First-principles data

Compound; Symmetry; System; Functional; Heat-carrier mean free path (median) [nm]; Median speed of heat-carrying phonons [km s⁻¹]; Median lifetime of heat-carrying phonons [ps]
rhombohedral BiKS2; R-3m; at 300 K; r2SCAN+rVV10; 8.0; 1.9; 4.6
full-Heusler AuBa2Sb; -; at 300 K; r2SCAN+rVV10; 3.0; 1.4; 2.4
monoclinic ErLiP4O12; C2/c; at 600 K; r²SCAN; 8.8; 2.9; 2.9
D023 InPd3; -; at 300 K; r²SCAN; 6.9; 2.0; 3.2
alpha-Zn3P2O8; C2/c; at 600 K; r²SCAN; 6.4; 2.1; 2.8
orthorhombic SnK2O2; P212121; at 300 K; r²SCAN; 14; 1.9; 6.3
monoclinic MnGeSe4; P2/m; at 300 K; r2SCAN+rVV10; 41; 2.4; 14
orthorhombic SnBaS3; Pnma; at 300 K; r2SCAN+rVV10; 34; 2.3; 15